Simulation summary

Y3Pt4Ga4 [#71]; r2SCAN; Y 4d partial density of states at the Fermi level per eV per Y atom 0.78; Pt 5d partial density of states at the Fermi level per eV per Pt atom 0.20; Ga 4s partial density of states at the Fermi level per eV per Ga atom 0.047; Ga 4p partial density of states at the Fermi level per eV per Ga atom 0.40
Ti2Cr3Co [#166]; r2SCAN; Ti 3d partial density of states at the Fermi level per eV per Ti atom 0.69; Cr 3d partial density of states at the Fermi level per eV per Cr atom 0.76; Co 3d partial density of states at the Fermi level per eV per Co atom 0.66
La4As2P [#63]; r2SCAN+rVV10; La 5d partial density of states at the Fermi level per eV per La atom 0.73; La 4f partial density of states at the Fermi level per eV per La atom 0.072; As 4s partial density of states at the Fermi level per eV per As atom 0.003; As 4p partial density of states at the Fermi level per eV per As atom 0.058; P 3p partial density of states at the Fermi level per eV per P atom 0.057
NiRuIr3 [#11]; r2SCAN; Ni 3d partial density of states at the Fermi level per eV per Ni atom 1.29; Ru 4d partial density of states at the Fermi level per eV per Ru atom 1.29; Ir 5d partial density of states at the Fermi level per eV per Ir atom 1.03
Sc2ZrPdCu2Al3 [Amm2]; r2SCAN; Sc 3d partial density of states at the Fermi level per eV per Sc atom 0.99; Zr 4d partial density of states at the Fermi level per eV per Zr atom 1.29; Pd 4d partial density of states at the Fermi level per eV per Pd atom 0.17; Cu 3d partial density of states at the Fermi level per eV per Cu atom 0.14; Al 3p partial density of states at the Fermi level per eV per Al atom 0.47
La4CoBiSb [#63]; r2SCAN+rVV10; Sb 5p partial density of states at the Fermi level per eV per Sb atom 0.099
BaSc2Ni9 [R-3m]; r2SCAN; Ba 5d partial density of states at the Fermi level per eV per Ba atom 0.42; Sc 3d partial density of states at the Fermi level per eV per Sc atom 0.41; Ni 3d partial density of states at the Fermi level per eV per Ni atom 0.81
LaAu2Ge3 [#139]; r2SCAN; La 5d partial density of states at the Fermi level per eV per La atom 0.45; La 4f partial density of states at the Fermi level per eV per La atom 0.084; Au 5d partial density of states at the Fermi level per eV per Au atom 0.10; Ge 4s partial density of states at the Fermi level per eV per Ge atom 0.051; Ge 4p partial density of states at the Fermi level per eV per Ge atom 0.29
Ni2Bi3Te [#12]; r2SCAN; Ni 3d partial density of states at the Fermi level per eV per Ni atom 0.40; Bi 6s partial density of states at the Fermi level per eV per Bi atom 0.023; Bi 6p partial density of states at the Fermi level per eV per Bi atom 0.32; Te 5s partial density of states at the Fermi level per eV per Te atom 0.024; Te 5p partial density of states at the Fermi level per eV per Te atom 0.31
HfTa5 [Cmmm]; r2SCAN; Hf 5d partial density of states at the Fermi level per eV per Hf atom 1.26; Ta 5d partial density of states at the Fermi level per eV per Ta atom 1.23
Sc2Co3Al [R-3m]; r2SCAN; Sc 3d partial density of states at the Fermi level per eV per Sc atom 0.57; Co 3d partial density of states at the Fermi level per eV per Co atom 0.53; Al 3p partial density of states at the Fermi level per eV per Al atom 0.40
ordered Zr0.5Ti0.5Pd7 [#123]; r2SCAN; Zr 4d partial density of states at the Fermi level per eV per Zr atom 0.44; Ti 3d partial density of states at the Fermi level per eV per Ti atom 0.72; Pd 4d partial density of states at the Fermi level per eV per Pd atom 0.76
Mn3CrSe8 [#166]; r2SCAN+rVV10; Mn 3d partial density of states at the Fermi level per eV per Mn atom 0.064; Cr 3d partial density of states at the Fermi level per eV per Cr atom 0.27; Se 4p partial density of states at the Fermi level per eV per Se atom 0.34
HfTa4Mo5 [P4/mmm]; r2SCAN; Hf 5d partial density of states at the Fermi level per eV per Hf atom 0.81; Ta 5d partial density of states at the Fermi level per eV per Ta atom 0.48; Mo 4d partial density of states at the Fermi level per eV per Mo atom 0.94
Y2Pt3In5 [#36]; r2SCAN; Y 4d partial density of states at the Fermi level per eV per Y atom 0.76; Pt 5d partial density of states at the Fermi level per eV per Pt atom 0.22; In 5s partial density of states at the Fermi level per eV per In atom 0.063; In 5p partial density of states at the Fermi level per eV per In atom 0.41
Pd6Cu2Al [#69]; r2SCAN; Pd 4d partial density of states at the Fermi level per eV per Pd atom 0.36; Cu 3d partial density of states at the Fermi level per eV per Cu atom 0.19; Al 3p partial density of states at the Fermi level per eV per Al atom 0.19
Mg3Rh2Ga7 [#15]; r2SCAN; Rh 4d partial density of states at the Fermi level per eV per Rh atom 0.38; Ga 4s partial density of states at the Fermi level per eV per Ga atom 0.055; Ga 4p partial density of states at the Fermi level per eV per Ga atom 0.29
NaCl-type protactinium monocarbide; r2SCAN; Pa 6d partial density of states at the Fermi level per eV per Pa atom 0.38; Pa 5f partial density of states at the Fermi level per eV per Pa atom 0.88; C 2p partial density of states at the Fermi level per eV per C atom 0.23
Nb3Fe8In [#156]; r2SCAN; Nb 4d partial density of states at the Fermi level per eV per Nb atom 1.19; Fe 3d partial density of states at the Fermi level per eV per Fe atom 0.62; In 5s partial density of states at the Fermi level per eV per In atom 0.018; In 5p partial density of states at the Fermi level per eV per In atom 0.26
ScZr12In3 [#123]; r2SCAN; Sc 3d partial density of states at the Fermi level per eV per Sc atom 0.86; Zr 4d partial density of states at the Fermi level per eV per Zr atom 1.01; In 5s partial density of states at the Fermi level per eV per In atom 0.032; In 5p partial density of states at the Fermi level per eV per In atom 0.30
TaNi6Zn [P4/mmm]; r2SCAN; Ta 5d partial density of states at the Fermi level per eV per Ta atom 0.16; Ni 3d partial density of states at the Fermi level per eV per Ni atom 0.61; Zn 3d partial density of states at the Fermi level per eV per Zn atom 0.008
V6W5Cr [#71]; r2SCAN; V 3d partial density of states at the Fermi level per eV per V atom 0.74; W 5d partial density of states at the Fermi level per eV per W atom 0.47; Cr 3d partial density of states at the Fermi level per eV per Cr atom 0.89
ZnSc4N2S [#187]; r2SCAN; Zn 3d partial density of states at the Fermi level per eV per Zn atom 0.014; Sc 3d partial density of states at the Fermi level per eV per Sc atom 0.78; N 2p partial density of states at the Fermi level per eV per N atom 0.057; S 3p partial density of states at the Fermi level per eV per S atom 0.038
Heusler Ru2MnGe; r2SCAN; Ru 4d partial density of states at the Fermi level per eV per Ru atom 0.70; Mn 3d partial density of states at the Fermi level per eV per Mn atom 0.53; Ge 4s partial density of states at the Fermi level per eV per Ge atom 0.015; Ge 4p partial density of states at the Fermi level per eV per Ge atom 0.076
Zr2Pt4Zn3 [#12]; r2SCAN; Zr 4d partial density of states at the Fermi level per eV per Zr atom 0.55; Pt 5d partial density of states at the Fermi level per eV per Pt atom 0.16; Zn 3d partial density of states at the Fermi level per eV per Zn atom 0.007
Mg8PdIn2 [#139]; r2SCAN; Pd 4d partial density of states at the Fermi level per eV per Pd atom 0.076; In 5s partial density of states at the Fermi level per eV per In atom 0.051; In 5p partial density of states at the Fermi level per eV per In atom 0.55
Ca2Cu2Ge [C2/c]; r2SCAN; Ca 3d partial density of states at the Fermi level per eV per Ca atom 0.27; Cu 3d partial density of states at the Fermi level per eV per Cu atom 0.041; Ge 4s partial density of states at the Fermi level per eV per Ge atom 0.018; Ge 4p partial density of states at the Fermi level per eV per Ge atom 0.16
Ti2Mn3Ru [#194]; r2SCAN; Ti 3d partial density of states at the Fermi level per eV per Ti atom 0.67; Mn 3d partial density of states at the Fermi level per eV per Mn atom 0.36; Ru 4d partial density of states at the Fermi level per eV per Ru atom 0.32
YMgZn2 [#194]; r2SCAN; Y 4d partial density of states at the Fermi level per eV per Y atom 0.60; Zn 3d partial density of states at the Fermi level per eV per Zn atom 0.006
Au5Zn [#12]; r2SCAN; Au 5d partial density of states at the Fermi level per eV per Au atom 0.085; Zn 3d partial density of states at the Fermi level per eV per Zn atom 0.005
Sc3RuIn3Si2 [#189]; r2SCAN; Sc 3d partial density of states at the Fermi level per eV per Sc atom 0.55; Ru 4d partial density of states at the Fermi level per eV per Ru atom 0.29; In 5s partial density of states at the Fermi level per eV per In atom 0.021; In 5p partial density of states at the Fermi level per eV per In atom 0.14; Si 3p partial density of states at the Fermi level per eV per Si atom 0.088
SrNi6Ga12 [R-3m]; r2SCAN; Sr 4d partial density of states at the Fermi level per eV per Sr atom 0.13; Ni 3d partial density of states at the Fermi level per eV per Ni atom 0.29; Ga 4s partial density of states at the Fermi level per eV per Ga atom 0.064; Ga 4p partial density of states at the Fermi level per eV per Ga atom 0.17